Computed values

Ga₂TeSe, two-dimensional structure, biaxially strained in plane by +0.5% / hybrid DFT (HSE06) / computed band gap: 1.98 eV
rhombohedral TaAcBa₂O₆ (R3, no. 146) / hybrid DFT (HSE06) / computed band gap: 5.46 eV